Formula; Space group; Case; Functional; Result
Mn3Ir(10-10) surface; P63/mmc, no. 194; -; DFT (r2SCAN); surface energy γ 1.73 J m-2
Hf2CoZn; P4/mmm, no. 123; -; r2SCAN + SOC; "mL(Co) with spins along the c direction 0.074 Bohr magnetons; μ_orb of Co (spins ∥ a) 0.072 Bohr magnetons"
Cr6AlSn; R-3, no. 148; -; DFT (r2SCAN); magnitude of the Cr spin magnetic moment with spin-orbit coupling 3.05 Bohr magnetons
Zr6MoWN12; Cm, no. 8; +1% uniaxial strain along [010]; DFT (PBEsol); average electron effective mass 0.89 mₑ
CsSb2Se4; P-1, no. 2; -; r2SCAN+rVV10; "average Bader volume per Cs atom 36.3 Å^3; average Bader volume per Sb atom 25.0 Å^3; average Bader volume per Se atom 32.8 Å^3"
Ca3Au2Al7; R-3m, no. 166; -; DFT (r2SCAN); "unscreened free-carrier plasma energy ħω_p 4.77 eV; smallest principal value of unscreened ħω_p 3.41 eV; lowest plasmon energy 12.86 eV; LSPR quality factor −ε′/ε″ (λ = 633 nm) 0.42; solar absorptivity of the opaque material 34 %; visible light transmittance of a 10 nm film 23 %"
CrP4; C2/c, no. 15; -; DFT (r2SCAN); "single-crystal elastic constant C44 29.5 GPa; single-crystal elastic constant C55 73.9 GPa; single-crystal elastic constant C66 141 GPa; single-crystal elastic constant C15 17.2 GPa; single-crystal elastic constant C25 3.6 GPa; single-crystal elastic constant C35 40.7 GPa"
CsMnBr2Cl; P4/mmm, no. 123; -; r2SCAN+U+rVV10 shifted to the HSE06 gap; "refractive index at 589 nm (E ⊥ c) 1.92; RI at 589 nm (along c) 1.87"
RbCmS4; P4/nbm; -; hybrid DFT (HSE06); "theoretical lowest direct bandgap 2.61 eV; theoretical Eg (with SOC) 2.06 eV"
W2Fe5SiB2; P4/mbm; -; DFT (r2SCAN); "Fe–B nearest-neighbor distance 2.04 Å; Fe–Si nearest-neighbor distance 2.36 Å; W–B nearest-neighbor distance 2.42 Å"
Be2Am2GeO7; P-421m, no. 113; -; DFT (r2SCAN); "magnitude of the Am spin magnetic moment with spin-orbit coupling 5.27 Bohr magnetons; total spin magnetic moment with spin-orbit coupling 11.69 μB per formula unit"
Pnma GeS(100)/Pnma SrZnO2(001) interface; -; -; r2SCAN+rVV10; "interface separation energy 0.747 J m-2; shortest nearest-neighbour distance across the interface 2.02 Å; interface dipole 1.35 eV"